Computed values

SevenNet-l3i5+D3(BJ) (machine-learned potential) predicts that AsGaSSi [P3m1] has a volume of the conventional unit cell (4 atoms) of 86.77 Å³.